Calculated properties

crystal; space group; functional; result
TiNb3In; #12; DFT (r2SCAN); "unscreened free-carrier plasma energy ħω_p 2.99 eV; minimum principal-axis bare plasma energy ħω_p,min 2.78 eV; ħω of the lowest plasmon 18.32 eV; negative of the ratio of the real to the imaginary part of the permittivity at 633 nm 0.04; solar-weighted absorptance of an optically thick sample 38 %; daylight transmission at 10 nm thickness 18 %"
La2Pt3AuSb4; #115; DFT (r2SCAN); "unscreened free-carrier plasma energy ħω_p 3.71 eV; minimum principal-axis bare plasma energy ħω_p,min 2.72 eV; ħω of the lowest plasmon 14.11 eV; solar-weighted absorptance of an optically thick sample 44 %; daylight transmission at 10 nm thickness 23 %; width of the energy range where the principal components of Re ε differ in sign 0.00 eV"
Ca2LaSbN; #123; DFT (r2SCAN); "unscreened free-carrier plasma energy ħω_p 3.42 eV; minimum principal-axis bare plasma energy ħω_p,min 3.12 eV; ħω of the lowest plasmon 10.82 eV; solar-weighted absorptance of an optically thick sample 65 %; daylight transmission at 10 nm thickness 75 %; width of the energy range where the principal components of Re ε differ in sign 0.00 eV"
RhIr2B2; P21/m; DFT (r2SCAN); "unscreened free-carrier plasma energy ħω_p 4.64 eV; minimum principal-axis bare plasma energy ħω_p,min 4.31 eV; solar-weighted absorptance of an optically thick sample 42 %; daylight transmission at 10 nm thickness 25 %; width of the energy range where the principal components of Re ε differ in sign 0.00 eV; average interband ε₂ between 800 and 2500 nm 39"
Sr2InAl; Amm2; DFT (r2SCAN); "unscreened free-carrier plasma energy ħω_p 3.41 eV; minimum principal-axis bare plasma energy ħω_p,min 1.64 eV; ħω of the lowest plasmon 10.41 eV; negative of the ratio of the real to the imaginary part of the permittivity at 633 nm 0.23; solar-weighted absorptance of an optically thick sample 44 %; daylight transmission at 10 nm thickness 36 %"
CaAg2Ge; #8; DFT (r2SCAN); "unscreened free-carrier plasma energy ħω_p 3.17 eV; minimum principal-axis bare plasma energy ħω_p,min 2.52 eV; ħω of the lowest plasmon 11.63 eV; solar-weighted absorptance of an optically thick sample 44 %; daylight transmission at 10 nm thickness 27 %; width of the energy range where the principal components of Re ε differ in sign 0.00 eV"
Zr5Pd; #123; DFT (r2SCAN); "unscreened free-carrier plasma energy ħω_p 4.12 eV; minimum principal-axis bare plasma energy ħω_p,min 2.98 eV; ħω of the lowest plasmon 15.59 eV; negative of the ratio of the real to the imaginary part of the permittivity at 633 nm 0.34; solar-weighted absorptance of an optically thick sample 35 %; daylight transmission at 10 nm thickness 23 %"
Hf2In; P63/mmc; DFT (r2SCAN); "unscreened free-carrier plasma energy ħω_p 3.90 eV; minimum principal-axis bare plasma energy ħω_p,min 3.02 eV; ħω of the lowest plasmon 14.99 eV; solar-weighted absorptance of an optically thick sample 47 %; daylight transmission at 10 nm thickness 24 %; width of the energy range where the principal components of Re ε differ in sign 0.00 eV"
Sr2Ni4Ga3Ge; #115; DFT (r2SCAN); "unscreened free-carrier plasma energy ħω_p 4.17 eV; minimum principal-axis bare plasma energy ħω_p,min 2.79 eV; ħω of the lowest plasmon 12.83 eV; negative of the ratio of the real to the imaginary part of the permittivity at 633 nm 0.74; solar-weighted absorptance of an optically thick sample 34 %; daylight transmission at 10 nm thickness 36 %"
MgAg2Al; #123; DFT (r2SCAN); "unscreened free-carrier plasma energy ħω_p 7.30 eV; minimum principal-axis bare plasma energy ħω_p,min 6.69 eV; ħω of the lowest plasmon 10.47 eV; negative of the ratio of the real to the imaginary part of the permittivity at 633 nm 0.30; solar-weighted absorptance of an optically thick sample 28 %; daylight transmission at 10 nm thickness 14 %"
Ba2RuNbO6; Fm-3m; DFT (r2SCAN); "unscreened free-carrier plasma energy ħω_p 2.17 eV; ħω of the lowest plasmon 0.85 eV; transparency window width above the plasmon energy 1.07 eV; solar-weighted absorptance of an optically thick sample 75 %; daylight transmission at 10 nm thickness 57 %; average interband ε₂ between 800 and 2500 nm 0.08"
Y4AlSe2S; #10; DFT (r2SCAN); "unscreened free-carrier plasma energy ħω_p 3.48 eV; minimum principal-axis bare plasma energy ħω_p,min 3.15 eV; ħω of the lowest plasmon 14.23 eV; negative of the ratio of the real to the imaginary part of the permittivity at 633 nm 0.02; solar-weighted absorptance of an optically thick sample 54 %; daylight transmission at 10 nm thickness 47 %"
La5Ni5Zn2; #12; DFT (r2SCAN); "unscreened free-carrier plasma energy ħω_p 2.50 eV; minimum principal-axis bare plasma energy ħω_p,min 1.98 eV; ħω of the lowest plasmon 11.80 eV; solar-weighted absorptance of an optically thick sample 41 %; daylight transmission at 10 nm thickness 21 %; width of the energy range where the principal components of Re ε differ in sign 0.00 eV"
Sc5Ru6Sn; #65; DFT (r2SCAN); "unscreened free-carrier plasma energy ħω_p 4.89 eV; minimum principal-axis bare plasma energy ħω_p,min 4.66 eV; ħω of the lowest plasmon 12.24 eV; solar-weighted absorptance of an optically thick sample 43 %; daylight transmission at 10 nm thickness 33 %; width of the energy range where the principal components of Re ε differ in sign 0.00 eV"
Sc2Au4Al3; Cmce; DFT (r2SCAN); "unscreened free-carrier plasma energy ħω_p 3.13 eV; minimum principal-axis bare plasma energy ħω_p,min 2.39 eV; ħω of the lowest plasmon 12.21 eV; negative of the ratio of the real to the imaginary part of the permittivity at 633 nm 0.25; solar-weighted absorptance of an optically thick sample 39 %; daylight transmission at 10 nm thickness 32 %"
RuGe; Pm-3m; DFT (r2SCAN); "unscreened free-carrier plasma energy ħω_p 6.53 eV; solar-weighted absorptance of an optically thick sample 42 %; daylight transmission at 10 nm thickness 25 %; average interband ε₂ between 800 and 2500 nm 12"